r2SCAN with HSE06 band edges predicts that Zr substituting for Sc (Zr_Sc) in Sc₃InS₆ (R3) (site 3a at 0 0 0.2) has a unpaired electrons (charge +1) of 0.00 and a unpaired electrons (charge 0) of 1.